Calculated properties

AuLuO₂ [R-3m] by HSE06 => conventional cell volume (hexagonal axes) 189.5 Å³, number of atoms in the cell 12, volume per atom 15.79 Å³
VTi₂C₃ [I4/mmm] by r2SCAN => conventional cell volume (Z = 2) 116.3 Å³